First-principles data

r²SCAN with HSE06 band edges predicts that an O-for-P substitution in chalcopyrite ZnSiP2 (space group I-42d, No. 122) (under the most favorable growth conditions for the defect) has a formation energy (charge +1, Fermi level at VBM) of 0.97 eV, a formation energy (charge 0, Fermi level at VBM) of 2.96 eV and a formation energy (charge -1, Fermi level at VBM) of 4.16 eV.
r²SCAN+rVV10 with HSE06 band edges gives a Te-for-Bi substitution in rhombohedral LaMg3Bi3 (space group R-3, No. 148) (under the most favorable growth conditions for the defect) (remark: further charges may be stable) a formation energy (charge +1, Fermi level at VBM) of -0.16 eV and a formation energy (charge 0, Fermi level at VBM) of 0.86 eV.